Computed values

| crystal | space group | functional | result |
|---|---|---|---|
| Ti3CoZn2 | P4/mmm | DFT-PBEsol | volume of the conventional unit cell 84.68 Å³; number of atoms in the cell 6 |
| tetragonal Ca1 O6 Pb2 Zr1 | P4mm | DFT (r2SCAN) | volume of the conventional unit cell 149.1 Å³; number of formula units Z 1 |
| trigonal ordered HfS1.5Te0.5 | P3m1 | rVV10 | volume of the conventional unit cell 149.9 Å³; number of atoms in the cell 6 |
| Os2SiGe | P21 | SevenNet-0 (machine-learned potential) | volume of the conventional unit cell 114.1 Å³; number of formula units Z 2; volume per atom 14.26 Å³ |
| orthorhombic Cu1 F1 O4 P1 Ra1 | P212121 | r2SCAN+U | volume of the conventional unit cell (Z = 4) 435.2 Å³ |
| CsCl-type MnZn | - | DFT-PBE | volume of the conventional unit cell (2 atoms) 27.60 Å³ |
| tetragonal Cl4 Cs2 Mg1 | I4/mmm | PET-OMAD-S (machine-learned potential) | volume of the conventional unit cell 425.4 Å³; number of atoms in the cell 14; volume per atom 30.39 Å³ |
| hexagonal Bi1 Sc4 Te3 | P-6m2 | r2SCAN+rVV10 | volume of the conventional unit cell 207.3 Å³; number of formula units Z 1 |